Calculated properties

crystal  space group  functional  dense-line contrast of the mask [%]  mask's best-focus shift between two pitches [nm]
In4Se  I4/m  Meep, on r²SCAN+rVV10  94.1  18.8